Calculated properties

monoclinic intermetallic Sc2ZrPdPt2 (space group C2/c) / r2SCAN meta-GGA / lowest zone-center optical phonon frequency (negative if imaginary): -53.84 1/cm